DFT results

Compound  Symmetry  System  Functional  Remark  Result
BiSbTe3  Pmn2_1  -  SevenNet-0+D3(BJ) (machine-learned potential)  -  volume 32.2 Å³ per atom
InNb(PO4)2(SO4)  Cc  -  DFT-r2SCAN  -  mean Bader charge (In) 2.19 e; mean Bader charge (Nb) 3.00 e; mean Bader charge (P) 3.91 e; mean Bader charge (S) 4.15 e; mean Bader charge (O) -1.43 e
Cd2Ge2AsP3(001) surface  C2  a half-occupied layer of As termination above Cd, from the bulk band edges  DFT-HSE06  -  surface electron affinity 3.53 eV
Sc3Mo3Ru10B4  Amm2  -  DFT-r2SCAN  -  nearest neighbours (Ru–B) 2.18 Å; nearest neighbours (Mo–Ru) 2.57 Å; nearest neighbours (Mo–B) 2.69 Å; nearest neighbours (Sc–B) 2.69 Å
Sb2SSe2  R-3m  -  DFT (LDA)  without LO-TO splitting  highest zone-center phonon frequency 226 cm⁻¹
Pb2Sb2O7  Ima2  T/K = 300  DFT-r2SCAN  -  lattice thermal conductivity within one 100 nm grain (a) 1.6 W/(m K); lattice thermal conductivity within one 100 nm grain (b) 1.4 W/(m K); lattice thermal conductivity within one 100 nm grain (c) 1.4 W/(m K)
Li3Mn2NpS6  C2/m  -  DFT-r2SCAN  -  states at Fermi level with spin-orbit coupling 0.47 per eV per atom
A15 V3Ga  -  -  DFT-r2SCAN  without LO-TO splitting  highest zone-center phonon frequency 283 cm⁻¹
Cs3Ce2BiSe6  C2/m  -  r²SCAN+rVV10  -  energy above hull 0.0 meV/atom; cohesive energy 4.14 eV/atom; density 5.46 g/cm³
NiCu3  I4/mmm  -  DFT-r2SCAN  -  bulk modulus 180 GPa
LaMoN3  R3c  -  DFT-r2SCAN  -  mean on site force constant (La) 136 N/m; mean on site force constant (Mo) 502 N/m; mean on site force constant (N) 222 N/m
Ti12In3Ge  Pmmm  -  DFT-r2SCAN  -  volume 17.6 Å³ per atom
Be3Hg2ZnS6  P3m1  -  DFT-PBEsol  -  bulk modulus 75 GPa
Cu2MnCr3S8  Pmna  -  DFT-r2SCAN  -  log moment slope with log volume 0.71; hydrostatic bulk modulus 96.0 GPa
Zr2TiCo3Cu6  Fmmm  (001)-plane biaxial strain: +0.8%  DFT-r2SCAN  -  lattice constant a 5.056 Å; lattice constant b 8.286 Å; lattice constant c 14.94 Å; density 8.365 g/cm³; mean distance to the nearest neighbour 2.448 Å; shortest distance from Ti to its first shell of neighbours 2.395 Å
Ta4Nb4Au  I4/mmm  -  DFT-r2SCAN  -  interband ε2 (0.5 eV) 113; interband ε2 (0.75 eV) 69; interband ε2 (1 eV) 53; interband ε2 (1.25 eV) 38; interband ε2 (1.5 eV) 31; interband ε2 (2 eV) 23
ZrTi2SeS5  Cm  -  r²SCAN+rVV10  -  mean distance from the Ti site to its 6 nearest neighbours 2.459 Å
VTeF2  P2/c  -  r²SCAN+U+rVV10  -  mean Bader basin volume (V) 11.0 Å³; mean Bader basin volume (Te) 35.3 Å³; mean Bader basin volume (F) 13.7 Å³
Cs2TlTiBr6  P-1  -  r²SCAN+U+rVV10 shifted to the HSE06 gap  -  calculated onset above band gap 0.30 eV; onset of direct absorption at 10 per μm 4.05 eV; direct absorption at 589 nm 0.00 per μm; efficiency of an ideal solar cell 0.5 μm thick by direct absorption 3.2 %
HfMn2  P6_3/mmc  -  DFT-r2SCAN  without LO-TO splitting  highest zone-center phonon frequency 328 cm⁻¹
AgInSe2  R-3m  -0.75% [1-100] uniaxial strain  PET-OMAD-S (machine-learned potential)  -  lowest optical phonon at the zone centre (negative if imaginary) 63.80 cm⁻¹
KCu2NbSe4  Pm  Cd substituting for Cu (site 2 of 2), 1 in 8  r²SCAN+rVV10  -  net spin moment of the cell 1 μB; largest spin moment on one atom 0.422 μB
CsVP2S7  C2  -  DFT-HSE06  -  calculated least direct gap 2.48 eV
CuZn15  P-6m2  -  DFT-r2SCAN  -  width of hyperbolic range 0.00 eV; mean interband ε2 from 800 to 2500 nm 30
MnFe5  F-43m  double counting: fixed, bands: r2scan, kelvin: 600  r²SCAN+DMFT at 600 K with a fixed double counting  -  magnetic ions' share of the states at the poorer edge of the gap by DMFT, taken as 0 if there is no gap or a wide band sets it 0.00 %; mean lasting moment of the Mn atoms by DMFT 2.68 μB
Sc3MoSn2N2  P3m1  -  BEEF-vdW  -  calculated band gap 0.00 eV
NaBaPdH3  P6_3/mmc  -  r²SCAN+SOC  -  undoped conductivity over relaxation time (900 K) 0.00023 ×10¹⁸ per Ω m s
Ni15RhGe4  P4/mmm  -  r²SCAN+SOC  -  magnetic anisotropy constant -0.50 MJ/m³; magnetic anisotropy energy -0.12 meV per magnetic atom; spin magnetisation 0.28 T
Ni4Zn5  I4/mmm  -  DFT-r2SCAN  -  bulk modulus 157 GPa
amorphous O-Hf-Si (16.7 at.% Hf and 16.7 at.% Si, balance O)  -  P at the Hf position, mean of the individual site values  DFT-HSE06  this method missed its lab check; a learned potential made the glass; often inside a band  vertical level above valence band (charge 0 to +1) 0.18 eV; vertical level below conduction band (charge 0 to +1) 5.76 eV
Ba5Al5Si  P-6m2  (10-11) surface, ending in BaAl over 2 Ba and, on the other side, ending in Al over Ba  DFT-r2SCAN  -  mean surface energy 0.63 J/m²; mean tensile surface stress averaged over directions 0.2 N/m
K2ThBr6  P2_1/c  -  DFT-HSE06  -  calculated least direct gap 5.57 eV; calculated band gap with spin-orbit coupling 5.46 eV; calculated least direct gap with spin-orbit coupling 5.47 eV